Calculated properties

[DFT-r2SCAN] Au4Ba3Si4 (C2/m, #12): energy above hull = 55 meV/atom, cohesive energy = 4.08 eV/atom, states at Fermi level = 0.49 per eV per atom, unenhanced Sommerfeld coefficient = 12.8 mJ/(mol K²), density = 8.12 g/cm³, formation energy with spin-orbit coupling = -0.600 eV/atom